Computed values

[r2SCAN meta-GGA] Ra2CaOsO6 (Fm-3m): Ra-6d N(E_F) per eV per Ra atom = 0.10, Ca-3d N(E_F) per eV per Ca atom = 0.080, Os-5d N(E_F) per eV per Os atom = 2.44, O-2p N(E_F) per eV per O atom = 0.41
[r2SCAN meta-GGA] Zr5In4 (P63/mcm): Zr-4d N(E_F) per eV per Zr atom = 1.08, In-5s N(E_F) per eV per In atom = 0.018, In-5p N(E_F) per eV per In atom = 0.30